DFT results

Crystal, Theory, Unit cell volume [Å³], Number of formula units Z, Volume per atom [Å³]
A-type lanthanum oxide, LAK, 84.90, 1, 16.98